crystal, symmetry, theory, remark, result
Ni5GeO10B2, "Pmc21, orthorhombic", r2SCAN+U, the magnetic order is undecided, magnetic moment 2.00 μB per formula unit
La2PtSi2 (lanthanum platinum silicide), "C2/m, monoclinic", r²SCAN, -, total magnetic moment per formula unit 0.00 Bohr magnetons
Γ-Zn9Fe4, -, r²SCAN, -, magnetic moment 10.42 μB/formula unit
Na-Pd-Tl compound Na3Pd4Tl2, "Immm, orthorhombic", r²SCAN, -, net moment 0.00 μB/formula unit